Simulation summary

When hexagonal AuAgK2Te2 (P-6m2, no. 187) is calculated with r2SCAN+rVV10, the D(E_F) with spin-orbit interaction is 0.008 per eV per atom.